First-principles data

LaMg2VN4 in Pmn21 by r2SCAN → elastic constant (C11) 189 GPa, elastic constant (C12) 114 GPa, elastic constant (C13) 106 GPa, elastic constant (C22) 147 GPa, elastic constant (C23) 74.4 GPa, elastic constant (C33) 209 GPa
C16H4F10N4 in P-1 by r2SCAN+rVV10 → elastic constant (C44) 10.0 GPa, elastic constant (C55) 11.9 GPa, elastic constant (C66) 13.6 GPa, elastic constant (C14) 1.2 GPa, elastic constant (C15) -0.9 GPa, elastic constant (C16) -2.4 GPa
Sc3Au2Zn in P-3m1 by r2SCAN → elastic constant (C11) 170 GPa, elastic constant (C12) 79.8 GPa, elastic constant (C13) 65.3 GPa, elastic constant (C33) 169 GPa, elastic constant (C44) 38.2 GPa, elastic constant (C14) -14.7 GPa
RuAs3 in P-1 by r2SCAN → elastic constant (C44) 97.5 GPa, elastic constant (C55) 75.3 GPa, elastic constant (C66) 92.3 GPa, elastic constant (C14) 3.4 GPa, elastic constant (C15) 12.8 GPa, elastic constant (C16) 15.9 GPa